First-principles data

Rb2Sn2O3 [#166], wavelength: 580, thickness: 600, diameter: 10, bias: 0.5, gap: HSE06, bands: semilocal | a photodiode's simulation (drift-diffusion, with HSE06's gap and AMSET on r²SCAN's bands) | photodiode bandwidth 19.92 GHz | quantum efficiency at 580 nm 96 % | bandwidth-efficiency product 19.13 GHz | saturation current density 2652.1 A/cm²
SrLaGaSnO6 [#4], wavelength: 248, thickness: 2000, diameter: 50, bias: 3, gap: HSE06, bands: semilocal, shift: 0.28 | a photodiode's simulation (drift-diffusion from r²SCAN and HSE06, with an input set by hand) (remark: with an input set by hand) | photodiode bandwidth 1.57 GHz | quantum efficiency at 248 nm 89 % | bandwidth-efficiency product 1.40 GHz | saturation current density 592.4 A/cm²